Simulation summary

Task: estimate the vdW-DF3-opt2 result for TiPdGe (P-62m) (+2.4% uniaxial strain along [0001]).
Answer: electronic density of states near the Fermi level (within about 0.2 eV) 0.574 states/eV per atom, E_strain 2.806 meV/atom and uniaxial normal stress (compression negative) 2.416 GPa

Task: estimate the HSE result for TaIr3Mg2 (P4/mmm) (at 5 GPa).
Answer: electronic density of states near the Fermi level (within about 0.2 eV) 0.249 states/eV per atom, C11 247.7 GPa, C12 279.6 GPa, C13 130.2 GPa, C33 332.5 GPa and C44 110.7 GPa